{"compound": "Li3LuAs2", "space_group": "P-3m1, #164", "method": "PBEsol", "unit-cell volume [Å³]": 98.24, "number of atoms in the cell": 6}